Calculated properties

## BaP8 (P-1)
HSE06 results
calculated minimum direct energy gap: 1.80 eV

## Ba₂GeO₆Zr (Fm3̄m)
HSE06 results
calculated minimum direct energy gap: 5.65 eV
calculated E_g^SOC: 5.59 eV

## Zn4CrON4 (I-4)
HSE06 results
calculated minimum direct energy gap: 2.53 eV

## CdI₆Mn₂ (C2/m)
HSE06 results
calculated minimum direct energy gap: 3.30 eV
calculated E_g^SOC: 3.11 eV

## Bi₂CrO₆Pa (P1)
HSE06 results
calculated minimum direct energy gap: 2.11 eV
calculated E_g^SOC: 1.77 eV

## Ba₃In₂O₆ (I4/mmm)
HSE06 results
calculated minimum direct energy gap: 2.84 eV

## C₁₄H₁₆CdN₁₀O₈ (P1̄)
r²SCAN+rVV10 results
calculated minimum direct energy gap: 3.46 eV

## Cl₆Rb₂Se (Fm3̄m)
GW (G₀W₀@r²SCAN) results
calculated minimum direct energy gap: 4.47 eV
renormalisation factor Z at the valence-band maximum: 0.77
quasiparticle residue at the bottom of the conduction band: 0.79
calculated E_g^SOC: 4.18 eV
calculated min. direct gap (incl. SOC): 4.45 eV

## NaCu2AuCl8 (P2/m)
HSE06 results
calculated minimum direct energy gap: 2.60 eV
calculated E_g^SOC: 2.50 eV

## DyEr₂N₄Sm (P2/m)
HSE06 results
remark: 4f levels left out
calculated minimum direct energy gap: 0.80 eV

## C30H26F8N4O2 (P-1)
HSE06 results
calculated minimum direct energy gap: 4.19 eV
calculated E_g^SOC: 4.17 eV

## AgAsO2 (C2)
HSE06 results
calculated minimum direct energy gap: 3.85 eV
calculated E_g^SOC: 3.62 eV

## CsTl2AcBr6 (R3)
HSE06 results
calculated minimum direct energy gap: 4.87 eV
calculated E_g^SOC: 4.15 eV
calculated min. direct gap (incl. SOC): 4.25 eV

## Tl2LaYS4 (P2/m)
HSE06 results
calculated minimum direct energy gap: 2.49 eV
calculated E_g^SOC: 2.09 eV
calculated min. direct gap (incl. SOC): 2.48 eV

## Bi₂O₁₀S₃ (C2/c)
HSE06 results
calculated minimum direct energy gap: 5.02 eV
calculated density: 5.14 g/cm3
decomposition energy ΔE_d (compound minus competing phases): 73 meV atom⁻¹

## orthorhombic As₂Si
GW (G₀W₀@r²SCAN) results
calculated minimum direct energy gap: 1.82 eV
renormalisation factor Z at the valence-band maximum: 0.77
quasiparticle residue at the bottom of the conduction band: 0.78
calculated E_g^SOC: 1.70 eV
calculated min. direct gap (incl. SOC): 1.82 eV